Calculated properties

[PET-OMat-S (machine-learned potential)] La2Ir3Ga [R-3m]: formation enthalpy = -0.75 eV/atom
[DFT-r2SCAN] AlGaN (Al fraction 0.25) [P6_3mc], chemically disordered alloy: formation enthalpy = -0.90 eV/atom
[r²SCAN+rVV10] Pr4N2Te3 [Pnma]: formation enthalpy = -1.76 eV/atom
[r²SCAN+rVV10] Tl2LaNpS4 [P2/m]: formation enthalpy = -1.61 eV/atom
[BEEF-vdW] ordered Mg0.25Cd0.5Hg0.25Te [P3m1], P3m1 site ordering, fraction of unlike pairs = 10%: formation enthalpy = -0.45 eV/atom
[r²SCAN+U+rVV10] ordered Rb1.5Li0.5CuBr4 [C2/m]: formation enthalpy = -1.24 eV/atom
[DFT-r2SCAN] Zr6FeSe2 [P-62m]: formation enthalpy = -0.70 eV/atom
[r²SCAN+rVV10] RbLiHfSe3 [Cmcm]: formation enthalpy = -1.56 eV/atom
[DFT-r2SCAN] ZnMn4S8 [R-3m]: formation enthalpy = -0.80 eV/atom
[DFT-HSE06] SnFeH [Pmma] (remark: doubtful: it includes the strain energy of another functional's geometry): formation enthalpy = 0.50 eV/atom
[DFT-r2SCAN] Sc2VInN [P4/mmm]: formation enthalpy = -1.06 eV/atom
[DFT-HSE06] W2AlNi [Pmm2]: formation enthalpy = 0.17 eV/atom
[optB88-vdW] HfZrN2Se [C2/m] (remark: doubtful: it includes the strain energy of another functional's geometry): formation enthalpy = -1.83 eV/atom
[DFT-r2SCAN] K2NaTlZn6O8 [P1]: formation enthalpy = -1.47 eV/atom
[rev-vdW-DF2] Ti3Ru2Fe [P4/mmm] (remark: doubtful: it includes the strain energy of another functional's geometry): formation enthalpy = -0.66 eV/atom
[DFT-r2SCAN] TiNb4Mo3 [P4/mmm]: formation enthalpy = -0.08 eV/atom
[DFT-r2SCAN] Ti2RhPd5 [Pbam]: formation enthalpy = -0.66 eV/atom
[revPBE] Nb3Se5Cl7 [P2_1/m] (remark: it relaxed far from the starting structure): formation enthalpy = -0.99 eV/atom
[DFT-r2SCAN] MgPtAuZn [I-4m2]: formation enthalpy = -0.57 eV/atom
[r²SCAN+rVV10] Tl3TbBi2Se6 [C2/m]: formation enthalpy = -0.87 eV/atom
[DFT-PBE] ThSi2-type barium digermanide [I4_1/amd]: formation enthalpy = -0.52 eV/atom
[DFT-PBEsol] NaLi2Se3S6 [Imm2]: formation enthalpy = -0.43 eV/atom
[PET-OMATPES (a learned potential that was trained on r²SCAN), at its own relaxed structure and not DFT's] aluminum bromide [P2_1/c]: formation enthalpy = -1.26 eV/atom [expt.: formation enthalpy = -125.8 kcal/mol (298 K)]
[r²SCAN+rVV10] CsNaPH [P3m1]: formation enthalpy = -0.45 eV/atom